{"formula": "zinc blende AlP", "xc": "GFN1-xTB (tight binding)", "volume of the unit cell (8 atoms) [Å³]": 172.0}
{"formula": "monoclinic CaV2O6", "sg": "C2/c", "xc": "CHGNet 0.3.0 (machine-learned potential)", "unit cell volume (36 atoms) [Å³]": 612.4, "volume per atom [Å³]": 17.01}